Simulation summary

Within r2SCAN, CrZn2Al8 (C2/m) is found to have a volume of the conventional unit cell of 338.1 Å³ and a number of atoms in the cell of 22.
ordered Mg₀.₂Cd₀.₈Se (R3m) was studied in LDA, where its volume of the conventional unit cell (hexagonal axes) equals 816.7 Å³ and its number of atoms in the cell equals 30.
Within r2SCAN, Sc9Co4Ga2Si (P4/mmm) is found to have a volume of the conventional unit cell of 284.0 Å³, a number of formula units Z of 1 and a volume per atom of 17.75 Å³.
Within rigid-ion Morse (force field), ilmenite-type MgSnO3 (R-3) is found to have a volume of the conventional unit cell (hexagonal axes, 30 atoms) of 343.6 Å³.
Mn2Fe3Ga3 (Cmmm) was studied in r2SCAN, where its volume of the conventional unit cell (16 atoms) equals 205.4 Å³.
Cs₄PuF₁₀ (I4/m) was studied in r2SCAN, where its volume of the conventional unit cell equals 690.6 Å³ and its number of formula units Z equals 2.
CoRh4PtNi2 (Cm) was studied in PBEsol, where its volume of the conventional unit cell equals 203.8 Å³ and its number of formula units Z equals 2.
Within SevenNet-l3i5 (machine-learned potential), Ga2AsSb (R3m) is found to have a volume of the conventional unit cell (hexagonal axes) of 633.8 Å³ and a number of formula units Z of 6.
Within MACE-MPA-0 (machine-learned potential), HfV₈Mo₂W (P3m1) is found to have a volume of the conventional unit cell (12 atoms) of 176.1 Å³ and a volume per atom of 14.67 Å³.
MnMoO₄ (R-3) was studied in r2SCAN+U+rVV10, where its volume of the conventional unit cell (hexagonal axes) equals 511.6 Å³ and its number of formula units Z equals 6.
C₁₀H₆Br₂N₂O₄ (P-1) was studied in rVV10, where its volume of the conventional unit cell (24 atoms) equals 291.8 Å³.
Within PBEsol, VCrN (P-31m) is found to have a volume of the conventional unit cell (18 atoms) of 175.3 Å³.
Within SevenNet-0 (machine-learned potential), ordered NiPtGe₀.₅Si₁.₅ (Pm) is found to have a volume of the conventional unit cell (8 atoms) of 113.0 Å³.
Within PBE+U, Ag₂MnGeO₅ (P4/nmm) is found to have a volume of the conventional unit cell of 242.3 Å³ and a number of atoms in the cell of 18.
Within HSE06, Sc₅NiAg₄ (P4/mmm) is found to have a volume of the conventional unit cell (Z = 1) of 192.7 Å³.
Within LDA, Sc₂O₂Se (P-3m1) is found to have a volume of the conventional unit cell (5 atoms) of 67.87 Å³.
Within PBE, ZrTi₃B₈ (P6/mmm) is found to have a volume of the conventional unit cell of 108.5 Å³, a number of formula units Z of 1 and a volume per atom of 9.042 Å³.
Within r2SCAN+rVV10, perovskite HoGaO₃ is found to have a volume of the conventional unit cell of 215.0 Å³ and a number of formula units Z of 4.
Within PBEsol, CsLiBr2 (Immm) is found to have a volume of the conventional unit cell of 528.3 Å³, a number of formula units Z of 4 and a volume per atom of 33.02 Å³.
NbMn2 (P63/mmc) was studied in r2SCAN, where its volume of the conventional unit cell (12 atoms) equals 176.2 Å³ and its volume per atom equals 14.68 Å³.
Within MACE-MPA-0 (machine-learned potential), YScSe₂ (Cm) is found to have a volume of the conventional unit cell (Z = 2) of 180.6 Å³ and a volume per atom of 22.58 Å³.
Rb₂KAt₃ (P-3m1) was studied in PBEsol, where its volume of the conventional unit cell equals 300.4 Å³ and its number of formula units Z equals 1.
ordered Be₂GaGe₁.₅Si₀.₅N₅ (C2) was studied in r2SCANh, where its volume of the conventional unit cell (120 atoms) equals 1127 Å³ and its volume per atom equals 9.390 Å³.
Within r2SCAN+rVV10, CrTeO6 (P4mm) is found to have a volume of the conventional unit cell of 101.4 Å³ and a number of atoms in the cell of 8.
AuAlTeSe (P4/nmm) was studied in MACE-MPA-0 (machine-learned potential), where its volume of the conventional unit cell (Z = 2) equals 189.3 Å³.
Within PBE+U, NaLi2Mn6O12 (P-3) is found to have a volume of the conventional unit cell of 211.9 Å³, a number of formula units Z of 1 and a volume per atom of 10.09 Å³.
Within SCAN+rVV10, ordered SrCd₀.₅Zn₀.₅OTe (P3m1) is found to have a volume of the conventional unit cell (8 atoms) of 194.8 Å³.
Within rMS-RPBEl, NbW₅Ta₂ (I4/mmm) is found to have a volume of the conventional unit cell (16 atoms) of 262.7 Å³ and a volume per atom of 16.42 Å³.
Within PET-MAD-S 1.6 (machine-learned potential), MgNi₂Sb (Fm-3m) is found to have a volume of the conventional unit cell of 228.3 Å³ and a number of formula units Z of 4.
Within PBEsol, BaBePH (P3m1) is found to have a volume of the conventional unit cell of 66.62 Å³ and a number of formula units Z of 1.
Within rev-vdW-DF2, Mo3VSe3Te5 (P3m1) is found to have a volume of the conventional unit cell of 281.0 Å³, a number of atoms in the cell of 12 and a volume per atom of 23.42 Å³.
CaTh2Co2 (R-3m) was studied in r2SCAN, where its volume of the conventional unit cell (hexagonal axes) equals 412.7 Å³ and its number of formula units Z equals 3.